Calculated properties

Formula  Symmetry  Method  Net moment [μB/formula unit]
FePd  R-3m  PBEsol  3.14